DFT results

When Th₃Zr₂BBi₃ (space group P6₃/mcm) is calculated with r2SCAN+rVV10, the magnetic moment is 0.00 μB per formula unit. We ran r2SCAN meta-GGA on RhInSb (space group F-43m) and found that its magnetic moment is 0.00 μB per formula unit.